Simulation summary

half-Heusler YNiSb / vdW-DF-cx / cell volume 248.0 Å³ / number of formula units Z 4
RuSe2 (space group C2/m) / HSE06+D3 / conventional cell volume (Z = 4) 240.5 Å³ / volume per atom 20.04 Å³
SrPbIr2O6 (space group Pmn21) / r²SCAN / unit cell volume 247.2 Å³ / number of formula units Z 2 / volume per atom 12.36 Å³
Hf3 Ir1 (space group I-42m) / r²SCAN / unit cell volume 643.2 Å³ / number of atoms in the cell 32
Ca2SrWO6 (space group C2/m) / r²SCAN+D3(BJ) / cell volume V (20 atoms) 277.5 Å³
La18Ir3CoNi2 (space group P-1) / MACE-MPA-0 (machine-learned potential) / conventional cell volume (24 atoms) 818.0 Å³
B2 Ti1 W1 (space group Amm2) / PBEsol / conventional cell volume (Z = 2) 80.83 Å³ / volume per atom 10.10 Å³
Al1 I1 O6 Zn1 (space group P-31c) / r²SCAN / conventional cell volume (18 atoms) 189.5 Å³